formula & space group & method & result \\
\hline
Br₆Cs₃La & No. 15 & r2SCAN+rVV10 & nearest neighbours (La–Br) 2.90 Å; nearest neighbours (Cs–Br) 3.51 Å \\
Th2RuSe & R-3m & r2SCAN+rVV10 & nearest neighbours (Th–Ru) 2.82 Å; nearest neighbours (Th–Se) 3.16 Å \\
NiPtRh & No. 107 & r²SCAN & nearest neighbours (Ni–Rh) 2.56 Å; nearest neighbours (Ni–Pt) 2.64 Å \\
BaMg2Ag2 & I4/mmm & r²SCAN & nearest neighbours (Mg–Ag) 2.77 Å; nearest neighbours (Ba–Ag) 3.67 Å \\
tin(II) metaphosphate & No. 9 & r²SCAN & nearest neighbours (P–O) 1.48 Å; nearest neighbours (Sn–O) 2.15 Å \\
AgTe2Cl & P21/c & r2SCAN+rVV10 & nearest neighbours (Ag–Cl) 2.58 Å; nearest neighbours (Te–Te) 2.76 Å \\
Pb2(SeO4)F2 & C2/c & r²SCAN & nearest neighbours (Se–O) 1.64 Å; nearest neighbours (Pb–F) 2.43 Å \\
Al₃C₃Mn₄Ta₂ & No. 15 & r²SCAN & nearest neighbours (Mn–C) 1.97 Å; nearest neighbours (Ta–C) 2.16 Å; nearest neighbours (Al–Al) 2.58 Å \\
Ca₅In₆ & No. 71 & r²SCAN & nearest neighbours (In–In) 2.98 Å; nearest neighbours (Ca–In) 3.17 Å \\
Ba2LaGaSe5 & Cmc21 & r2SCAN+rVV10 & nearest neighbours (Ga–Se) 2.35 Å; nearest neighbours (La–Se) 2.89 Å; nearest neighbours (Ba–Se) 3.23 Å \\
Cl₈NpTl₂Y & No. 10 & r2SCAN+rVV10 & nearest neighbours (Y–Cl) 2.58 Å; nearest neighbours (Np–Cl) 2.69 Å; nearest neighbours (Tl–Cl) 3.12 Å \\
CsO₆PuRu & No. 74 & r2SCAN+U & nearest neighbours (Ru–O) 1.87 Å; nearest neighbours (Pu–O) 2.04 Å; nearest neighbours (Cs–O) 3.29 Å \\